| compound | symmetry | theory | E_hull [meV atom⁻¹] | crystal binding energy relative to isolated atoms [eV/atom] | total DOS at the Fermi energy [per eV per atom] | bare linear specific-heat coefficient γb [mJ/(mol K²)] | D_calc [g/cm3] |
|---|---|---|---|---|---|---|---|
| Zr4C3As | P63/mmc | r2SCAN | 2 | 7.14 | 0.23 | 4.40 | 6.70 |
| Ca₂₄Sr₅ | I-43m, no. 217 | r2SCAN | 37 | 2.00 | 1.23 | 84.1 | 1.75 |